Computed values

| Compound | Symmetry | System | Method | Result |
|---|---|---|---|---|
| monoclinic C1 I2 Na2 O2 | C2/m | - | PBE | average volume per atom 35.5 Å³/atom |
| wurtzite beryllium sulfide | - | - | PET-OMAD-S (machine-learned potential) | average volume per atom 14.2 Å³/atom |
| tetragonal As2 Ca1 Co2 | I4/mmm | transition: Curie | PBE linear response | θ$_{CW}$ (linear response) 275 K; energy width of the spin-wave dispersion from a linear-response (LR) calculation 353 meV; magnon stiffness (linear response) 386 meV Å² |
| tetragonal Co1 F4 Mn1 | P4/mmm | - | r2SCAN+U | average volume per atom 10.9 Å³/atom |
| hexagonal Li2 N1 Ni1 | P6/mmm | - | r2SCAN+rVV10 | plasma energy (minimum over polarisation directions) 2.07 eV; flat-surface solar absorptance 53 %; −ε′/ε″ (633 nm) 0.03; reflectance R at λ = 633 nm 47 %; light transmittance τ$_{v}$ of a layer of thickness 10 nm under daylight illumination 58 %; polarization contrast in reflectance at 633 nm 55 points |
| monoclinic ordered CsRb$_{0.5}$Li$_{0.5}$S | P2$_{1}$/m | - | r2SCAN | ΔH$_{f}$ -1.27 eV atom⁻¹ |
| hexagonal Li2 Mn1 N1 | P6/mmm | - | r2SCAN | maximum local magnetic moment 3.17 μ_B; saturation magnetization 0.00 T; magnitude of the spin polarization at the Fermi level 0.0 %; lowest energy among non-FM spin configurations, referenced to FM -191 meV per magnetic atom |
| trigonal Cd1 Sb4 Se7 | P$\bar{3}$m1 | - | r2SCAN+D4 | ΔH$_{f}$ -0.34 eV atom⁻¹ |